Simulation summary

## W5Co (Cmmm), -1.5% uniaxial strain along [100]
DFT-PBEsol results
maximum first-shell Co–neighbour separation r_max: 2.670 angstrom
mean transverse normal strain: 0.490 %